First-principles data

Crystal & Space group & Functional & Remark & Result \\
\hline
BaSrAuBi & F4̄3m & DFT (LDA) & - & cell volume V 501.4 Å³; number of formula units Z 4 \\
Ba2Sr2Ca4Si3Ge & I4mm & DFT-r2SCAN & - & cell volume V 784.5 Å³; number of atoms in the cell 24 \\
Na₂Al₂O(BO₃)₂ & P3̄1c & r2SCAN+rVV10 & - & cell volume V (26 atoms) 302.6 Å³ \\
AgSO₃ & P2₁/m & DFT-PBEsol & - & cell volume V 248.9 Å³; number of atoms in the cell 20 \\
CdZr₂Mo & P4/mmm & DFT-r2SCAN & - & cell volume V (4 atoms) 81.35 Å³; volume per atom 20.34 Å³ \\
GdPdPb & P6₃/mmc & PBE+U & - & cell volume V 287.4 Å³; number of atoms in the cell 12; volume per atom 23.95 Å³ \\
K3Cu3Th2S7 & Cmcm & RPBE & - & cell volume V 1532 Å³; number of atoms in the cell 60 \\
SiGe₃ & P4̄m2 & DFT-PBE & - & cell volume V 91.92 Å³; number of formula units Z 1 \\
Cs5AgSn4 & I-4m2 & DFT-PBE & - & cell volume V (Z = 2) 1287 Å³; volume per atom 64.35 Å³ \\
Zr5In3 & Fmmm & PET-OMAD-S (machine-learned potential) & doubtful: it relaxed to a cell whose proportions differ from the given one's by over 8% & cell volume V (32 atoms) 689.7 Å³ \\
HgZn3S3Te & Cm & DFT-PBEsol & - & cell volume V 362.2 Å³; number of formula units Z 2; volume per atom 22.64 Å³ \\
perovskite-type Sc₃InB & - & DFT-r2SCAN & - & cell volume V (5 atoms) 102.6 Å³ \\
antifluorite Rb₂Te & Fm3̄m & DFT-r2SCAN & - & cell volume V (12 atoms) 626.9 Å³ \\
chalcopyrite AgInTe₂ & - & HSEsol & - & cell volume V (Z = 4) 525.1 Å³ \\
Sc2C3N6 & C2/m & WC & - & cell volume V 235.2 Å³; number of formula units Z 2 \\
Ti2N2Se & P-3m1 & DFT-r2SCAN & - & cell volume V (Z = 1) 64.37 Å³ \\